Simulation summary

## orthorhombic MoPt (space group No. 51), (110) slab, 5.8 Å film
DFT (PBEsol) results
γ<sub>surf</sub>: 3.10 J/m2

## NiAs-type platinum monobismuthide, (11-20) slab, PtBi termination above PtBi
r2SCAN meta-GGA results
γ<sub>surf</sub>: 0.68 J/m2

## Sc4SiTe3 (space group P2/c), (011) surface
r2SCAN+rVV10 results
γ<sub>surf</sub>: 0.87 J/m2

## VCrB2 (space group Amm2), (001) surface, no spin
r2SCAN meta-GGA results
γ<sub>surf</sub>: 3.73 J/m2

## antiperovskite Sc<sub>3</sub>SnC, (110) slab
r2SCAN meta-GGA results
γ<sub>surf</sub>: 1.77 J/m2

## tetragonal HfGeS (space group No. 129), (100) slab, 9.0 Å film
DFT (PBEsol) results
γ<sub>surf</sub>: 1.41 J/m2

## monoclinic Bi<sub>2</sub>Se<sub>3</sub> (bismuth(III) selenide) (space group No. 11), (101) slab, Bi<sub>2</sub>Se<sub>3</sub> termination above Bi<sub>2</sub>Se<sub>3</sub>
r2SCAN+rVV10 results
γ<sub>surf</sub>: 0.39 J/m2

## tetragonal Fe<sub>4</sub>Co<sub>5</sub> (space group No. 139), (110) slab
r2SCAN meta-GGA results
γ<sub>surf</sub>: 2.69 J/m2

## tetragonal La<sub>2</sub>Pd<sub>4</sub>P<sub>3</sub> (space group No. 119), (114) slab, Pd termination above P
r2SCAN meta-GGA results
γ<sub>surf</sub>: 1.12 J/m2

## hexagonal Hf<sub>6</sub>ZrTi<sub>2</sub> (space group No. 191), (10-10) slab, 16.8 Å film
vdW-DF3-opt2 results
remark: doubtful: it includes the strain energy of another functional's geometry
γ<sub>surf</sub>: 2.20 J/m2

## Sr2ZnBiP (space group P21/m), (001) surface, ending in Sr over Bi
r2SCAN+rVV10 results
γ<sub>surf</sub>: 0.63 J/m2

## monoclinic Lu<sub>6</sub>Ge<sub>4</sub>O<sub>17</sub> (space group No. 13), (10-1) slab, O termination above Ge and Lu
r2SCAN meta-GGA results
γ<sub>surf</sub>: 1.31 J/m2

## RhGa5 (space group I4/mcm), (100) surface
r2SCAN meta-GGA results
γ<sub>surf</sub>: 0.95 J/m2

## Co2VSi (space group Fm-3m), (211) surface
r2SCAN meta-GGA results
γ<sub>surf</sub>: 2.58 J/m2

## rhombohedral LaPaC<sub>2</sub> (space group No. 166), (01-18) slab
r2SCAN meta-GGA results
γ<sub>surf</sub>: 1.16 J/m2

## BaMnIrO6 (space group P312), (0001) surface, ending in half a plane of Ba over 3 O
r2SCAN+U results
γ<sub>surf</sub>: 0.88 J/m2